r2SCAN run on silicon dioxide (SiO2) in I4/mmm finished: total magnetic moment per formula unit = 0.00 Bohr magnetons
r2SCAN run on Fe2Co7 in P-31m (remark: another spin order may be lower) finished: total magnetic moment per formula unit = 18.32 Bohr magnetons
r2SCAN run on LaFeAl4 in Pmma finished: magnetic moment per formula unit = 0.00 μB
r2SCAN run on Ni2Be3Si in R-3m finished: net moment per formula unit = 0.00 μB
r²SCANh run on pseudowollastonite-type BaGeO3 in C2/c finished: total magnetic moment = 0.00 μB/formula unit
rev-vdW-DF2 run on WReS4 in P-6m2 finished: total magnetic moment per formula unit = 0.50 μB
PBE run on ReB in P-6m2 finished: total magnetic moment per formula unit = 0.00 μB
r²SCAN+rVV10 run on CuGa2RhS5 in Pm finished: total spin moment = 0.00 μB/formula unit
r2SCAN run on Ca3Ag2Cl8 in C2/m finished: net magnetic moment = 0.00 μB/formula unit
r²SCAN+rVV10 run on BaSr2I6 in C2/c finished: magnetic moment per formula unit = 0.00 μB
PBE run on half-Heusler LaPtBi in F-43m finished: magnetic moment = 0.00 μB per formula unit
TM run on TaV3O8 in R-3 (remark: another spin order may be lower) finished: net magnetic moment = 4.00 μB/formula unit